Y₃MnAlS₇ (P6₃, No. 173) / r2SCAN and HSE06 / 11 component of the elastic stiffness tensor in Voigt notation 112 GPa / 12 component of the elastic stiffness tensor in Voigt notation 34.0 GPa / 13 component of the elastic stiffness tensor in Voigt notation 43.0 GPa / 33 component of the elastic stiffness tensor in Voigt notation 103 GPa / 44 component of the elastic stiffness tensor in Voigt notation 41.9 GPa
Pr₂Pt₃Si₅ (Ibam, No. 72) / r2SCAN meta-GGA / 11 component of the elastic stiffness tensor in Voigt notation 253 GPa / 12 component of the elastic stiffness tensor in Voigt notation 114 GPa / 13 component of the elastic stiffness tensor in Voigt notation 98.7 GPa / 22 component of the elastic stiffness tensor in Voigt notation 235 GPa / 23 component of the elastic stiffness tensor in Voigt notation 103 GPa / 33 component of the elastic stiffness tensor in Voigt notation 211 GPa
Ag4CdGe2S7 (Cc) / r2SCAN meta-GGA / 46 component of the elastic stiffness tensor in Voigt notation 0.5 GPa
MgSn₄Te₅ (R3̄m, No. 166) / r2SCAN+rVV10 / 11 component of the elastic stiffness tensor in Voigt notation 82.7 GPa / 12 component of the elastic stiffness tensor in Voigt notation 25.9 GPa / 13 component of the elastic stiffness tensor in Voigt notation 35.0 GPa / 33 component of the elastic stiffness tensor in Voigt notation 71.2 GPa / 44 component of the elastic stiffness tensor in Voigt notation 38.5 GPa / 14 component of the elastic stiffness tensor in Voigt notation 13.3 GPa
CaLaY₂Se₄ (P2/m, No. 10) / r2SCAN+rVV10 / 46 component of the elastic stiffness tensor in Voigt notation 27.1 GPa
LaRuSi₂ (P2₁/m, No. 11) / r2SCAN meta-GGA / 46 component of the elastic stiffness tensor in Voigt notation -5.1 GPa
YSnF₇ (P2₁/c, No. 14) / r2SCAN meta-GGA / 44 component of the elastic stiffness tensor in Voigt notation 63.2 GPa / 55 component of the elastic stiffness tensor in Voigt notation 50.3 GPa / 66 component of the elastic stiffness tensor in Voigt notation 41.9 GPa / 15 component of the elastic stiffness tensor in Voigt notation 20.5 GPa / 25 component of the elastic stiffness tensor in Voigt notation -19.4 GPa / 35 component of the elastic stiffness tensor in Voigt notation -0.5 GPa
Ca₂Ag₃TaO₆ (C2/m, No. 12) / r2SCAN meta-GGA / 11 component of the elastic stiffness tensor in Voigt notation 158 GPa / 12 component of the elastic stiffness tensor in Voigt notation 56.6 GPa / 13 component of the elastic stiffness tensor in Voigt notation 66.1 GPa / 22 component of the elastic stiffness tensor in Voigt notation 148 GPa / 23 component of the elastic stiffness tensor in Voigt notation 56.2 GPa / 33 component of the elastic stiffness tensor in Voigt notation 314 GPa
LaRhGeO (P4/nmm) / r2SCAN meta-GGA / 11 component of the elastic stiffness tensor in Voigt notation 178 GPa / 12 component of the elastic stiffness tensor in Voigt notation 81.4 GPa / 13 component of the elastic stiffness tensor in Voigt notation 68.0 GPa / 33 component of the elastic stiffness tensor in Voigt notation 99.0 GPa / 44 component of the elastic stiffness tensor in Voigt notation 40.5 GPa / 66 component of the elastic stiffness tensor in Voigt notation 81.8 GPa
LaY₃ (Cmmm, No. 65) / r2SCAN meta-GGA / 11 component of the elastic stiffness tensor in Voigt notation 63.0 GPa / 12 component of the elastic stiffness tensor in Voigt notation 22.6 GPa / 22 component of the elastic stiffness tensor in Voigt notation 42.7 GPa / 23 component of the elastic stiffness tensor in Voigt notation 22.5 GPa / 33 component of the elastic stiffness tensor in Voigt notation 61.6 GPa
MnTiN₂ (I4₁/amd, No. 141) / r2SCAN meta-GGA / 11 component of the elastic stiffness tensor in Voigt notation 474 GPa / 12 component of the elastic stiffness tensor in Voigt notation 135 GPa / 13 component of the elastic stiffness tensor in Voigt notation 143 GPa / 33 component of the elastic stiffness tensor in Voigt notation 258 GPa / 44 component of the elastic stiffness tensor in Voigt notation 151 GPa / 66 component of the elastic stiffness tensor in Voigt notation 166 GPa
C₁₇H₁₂Cl₂N₂O₂Pb (P1̄, No. 2) / r2SCAN+rVV10 / 45 component of the elastic stiffness tensor in Voigt notation 2.3 GPa / 46 component of the elastic stiffness tensor in Voigt notation 2.0 GPa / 56 component of the elastic stiffness tensor in Voigt notation 0.0 GPa
La₄RuRh₂ (C2/m, No. 12) / r2SCAN meta-GGA / 46 component of the elastic stiffness tensor in Voigt notation -1.7 GPa
Ba₂Zn₄GaAl₃ (P4̄m2, No. 115) / r2SCAN meta-GGA / 11 component of the elastic stiffness tensor in Voigt notation 100 GPa / 12 component of the elastic stiffness tensor in Voigt notation 13.2 GPa / 13 component of the elastic stiffness tensor in Voigt notation 39.8 GPa / 33 component of the elastic stiffness tensor in Voigt notation 79.1 GPa / 44 component of the elastic stiffness tensor in Voigt notation 37.9 GPa / 66 component of the elastic stiffness tensor in Voigt notation 26.4 GPa
Sc₂Rh₂In (Immm, No. 71) / r2SCAN meta-GGA / 44 component of the elastic stiffness tensor in Voigt notation 19.8 GPa / 55 component of the elastic stiffness tensor in Voigt notation 25.2 GPa / 66 component of the elastic stiffness tensor in Voigt notation 27.4 GPa
La₆GeSb₂Te₃ (C2/m, No. 12) / r2SCAN+rVV10 / 44 component of the elastic stiffness tensor in Voigt notation 62.6 GPa / 55 component of the elastic stiffness tensor in Voigt notation 26.8 GPa / 66 component of the elastic stiffness tensor in Voigt notation 22.5 GPa / 15 component of the elastic stiffness tensor in Voigt notation 18.8 GPa / 25 component of the elastic stiffness tensor in Voigt notation -9.6 GPa / 35 component of the elastic stiffness tensor in Voigt notation -7.2 GPa
Zr₃Ni₄Sb₂As₂ (I4̄2m, No. 121) / r2SCAN meta-GGA / 11 component of the elastic stiffness tensor in Voigt notation 222 GPa / 12 component of the elastic stiffness tensor in Voigt notation 68.9 GPa / 13 component of the elastic stiffness tensor in Voigt notation 76.8 GPa / 33 component of the elastic stiffness tensor in Voigt notation 207 GPa / 44 component of the elastic stiffness tensor in Voigt notation 63.6 GPa / 66 component of the elastic stiffness tensor in Voigt notation 67.0 GPa
Er3Cu4Ge4 (Immm) / r2SCAN meta-GGA / 44 component of the elastic stiffness tensor in Voigt notation 73.6 GPa / 55 component of the elastic stiffness tensor in Voigt notation 72.3 GPa / 66 component of the elastic stiffness tensor in Voigt notation 93.7 GPa
Ca₅Co₂N₆ (C2/c, No. 15) / r2SCAN meta-GGA / 46 component of the elastic stiffness tensor in Voigt notation -10.9 GPa
ordered RuAs₁.₅P₀.₅ (Pm, No. 6) / r2SCAN meta-GGA / 11 component of the elastic stiffness tensor in Voigt notation 344 GPa / 12 component of the elastic stiffness tensor in Voigt notation 112 GPa / 13 component of the elastic stiffness tensor in Voigt notation 106 GPa / 22 component of the elastic stiffness tensor in Voigt notation 280 GPa / 23 component of the elastic stiffness tensor in Voigt notation 43.3 GPa / 33 component of the elastic stiffness tensor in Voigt notation 416 GPa
Zr₄BiAsP₂ (P6̄m2, No. 187) / r2SCAN meta-GGA / 11 component of the elastic stiffness tensor in Voigt notation 193 GPa / 12 component of the elastic stiffness tensor in Voigt notation 77.8 GPa / 13 component of the elastic stiffness tensor in Voigt notation 90.2 GPa / 33 component of the elastic stiffness tensor in Voigt notation 212 GPa / 44 component of the elastic stiffness tensor in Voigt notation 110 GPa
LaY₂Ga₄ (Immm, No. 71) / r2SCAN meta-GGA / 11 component of the elastic stiffness tensor in Voigt notation 151 GPa / 12 component of the elastic stiffness tensor in Voigt notation 42.2 GPa / 13 component of the elastic stiffness tensor in Voigt notation 31.4 GPa / 22 component of the elastic stiffness tensor in Voigt notation 120 GPa / 23 component of the elastic stiffness tensor in Voigt notation 38.5 GPa / 33 component of the elastic stiffness tensor in Voigt notation 160 GPa
mückeite (BiCuNiS₃) / r2SCAN meta-GGA / 11 component of the elastic stiffness tensor in Voigt notation 71.4 GPa / 12 component of the elastic stiffness tensor in Voigt notation 42.4 GPa / 13 component of the elastic stiffness tensor in Voigt notation 54.3 GPa / 22 component of the elastic stiffness tensor in Voigt notation 100 GPa / 23 component of the elastic stiffness tensor in Voigt notation 47.4 GPa / 33 component of the elastic stiffness tensor in Voigt notation 100 GPa
CdZn2S3 (Cc) / r2SCAN meta-GGA / 46 component of the elastic stiffness tensor in Voigt notation -10.9 GPa